Calculated properties

1. Ti₈C₄O₃(110) surface [C2/m, #12], top layer half a layer of Ti, then C₂O₂, 4 Ti and C₂O: r2SCAN WF 3.6 eV
2. ScTiN2 [I41/amd]: PBEsol elastic shear modulus 191 GPa, Young's modulus E 459 GPa
3. Sn₂Mg₆Si [Immm, #71], T/K = 600: r2SCAN grain-interior phonon thermal conductivity parallel to a at 100 nm grain size 2.0 W/(m K), κ_L along b in a single 100 nm grain 1.8 W/(m K), intragrain lattice thermal conductivity along c for a grain size of 100 nm 1.7 W/(m K)
4. ScW/a-Al₂O₃ stack: r2SCAN (remark: a learned potential made the glass) electrode work function (WF) after interface cleavage 3.080 eV, work per unit area to separate the interface without relaxation 3.892 J/m^2
5. Y4TeSe3 [P63/mmc]: HSE06 calculated band gap in the presence of spin-orbit coupling 0.00 eV
6. Gd₂O₂IBr [P4mm, #99]: r²SCAN+rVV10 electric field gradient V_zz at O 0.62 ×10²¹ V/m², asymmetry parameter of the electric field gradient at O 0.81, absolute value of the nuclear quadrupole coupling constant of oxygen 0.385 MHz, highest zero-field quadrupole resonance frequency of the O nuclei 0.105 MHz, electric field gradient V_zz at I -2.29 ×10²¹ V/m², asymmetry parameter of the electric field gradient at I 0.00
7. HgMgTe₂ [Amm2, #38]: PBEsol ΔE relative to the I4̄2d configuration -2.686 meV atom⁻¹
8. Zn2SnF6 [P-31m]: r2SCAN bulk/shear modulus ratio 3.35, longitudinal elastic wave velocity (v_l) 4.73 km s⁻¹, transverse elastic wave velocity v_t 2.19 km s⁻¹, Debye-averaged speed of sound 2.46 km s⁻¹, Debye characteristic temperature 304 K, κ_min 0.87 W/(m K)